Calculated properties

* τ-boride Co$_{21}$Ta$_2$B$_6$: r2SCAN number of electrons in occupied 5d states per Ta atom 4.0, mean energy of the filled tantalum 5d states measured from the Fermi level -3.25 eV, number of electrons in occupied 3d states per Co atom 7.8, mean energy of the filled cobalt 3d states measured from the Fermi level -2.57 eV, number of electrons in occupied 2p states per B atom 2.9, mean energy of the filled boron 2p states measured from the Fermi level -4.66 eV
* V2CuSn (space group P4/mmm): r2SCAN number of electrons in occupied 5p states per Sn atom 3.2, mean energy of the filled tin 5p states measured from the Fermi level -3.88 eV
* BiAuPd$_2$ (space group P4/mmm): r2SCAN number of electrons in occupied 6p states per Bi atom 3.0, mean energy of the filled bismuth 6p states measured from the Fermi level -4.06 eV
* Au$_6$AgZr (space group C2/m): r2SCAN number of electrons in occupied 4d states per Zr atom 3.1, mean energy of the filled zirconium 4d states measured from the Fermi level -3.14 eV, number of electrons in occupied 4d states per Ag atom 9.9, mean energy of the filled silver 4d states measured from the Fermi level -4.48 eV, number of electrons in occupied 5d states per Au atom 9.7, mean energy of the filled gold 5d states measured from the Fermi level -4.66 eV